Simulation summary

* As2 Bi1 P1 S6 [Pm]: rVV10 (remark: doubtful: the cell and its end members may not have kept one structure) ΔH_mix relative to BiAs3S6 (P21/m) and BiP3S6 (P21/m) -0.880 meV per atom